[rev-vdW-DF2] MoSeTe in No. 156: cell volume (12 atoms) = 274.0 Å³
[GGA-PBEsol] cubic PbCsCl3: cell volume (Z = 1) = 176.9 Å³, volume per atom = 35.37 Å³